With r2SCAN, we obtain for ScAg2Zn2 (Cm) a ρλ along the worst axis of 20.7 ×10⁻¹⁶ Ω m².
With HSE06, we obtain for ScAmSe3 (Cmcm, No. 63) a theoretical Eg of 0.26 eV.